* BaZn2Si2O7 (Cmcm): r²SCAN root-mean-square displacement of Ba along one axis at 298 K 0.106 Å, root-mean-square displacement of Zn along one axis at 298 K 0.092 Å, root-mean-square displacement of Si along one axis at 298 K 0.081 Å, root-mean-square displacement of O along one axis at 298 K 0.106 Å
* Br6 Cs2 Ge1 Mg1 (Fm3̄m): HSE computed smallest direct band-gap energy Eg,dir 3.57 eV, computed band gap with SOC 3.09 eV
* O6 P4 S1 (P2₁/c): r²SCAN+D3(BJ) a-axis length 8.195 Å, b 9.099 Å, lattice parameter c 9.460 Å, mass per unit volume 2.372 g/cm3, mean nearest-neighbour distance 1.648 Å, lattice parameter β (conventional cell) 90.11 °
* Ba3 O9 Sc4 (R3̄): r²SCAN ratio of bulk to shear moduli (K/G) 1.96, compressional wave velocity 6.46 km/s, transverse acoustic velocity 3.56 km/s, average sound velocity 3.97 km/s, T_Debye 486 K, theoretical minimum κL 1.3 W/m-K
* Ca1 P1 Pt3 (P4/nmm): PBEsol + SOC ρ(300 K) 68.0 μΩ-cm
* Ba1 Cl10 Pb4 (R3̄m): r²SCAN+rVV10 energy offset between the first and second valence bands 0.11 eV
* Bi1 F5 Mn1 (C2/c): r²SCAN+U bismuth electric field gradient (Vzz) -26.4 ×10²¹ V/m², ηQ(Bi) 0.96, abs(CQ) for Bi 269 MHz, Bi NQR frequency ν_NQR (highest line) 41.4 MHz, manganese electric field gradient (Vzz) 3.47 ×10²¹ V/m², ηQ(Mn) 0.58
* C₇H₁₆AgN₃O₄ (P1̄): r²SCAN+rVV10 volume 8.0 A^3/atom